Computed values

When V2O3F in Imma is calculated with DFT-HSE06, the electronic dielectric constant is 5.56, the RI is 2.36, the birefringence Δn is 0.172, the reflectivity below the band gap is 0.164 and the electronic dipole polarizability is 9.08 Å³ per formula unit.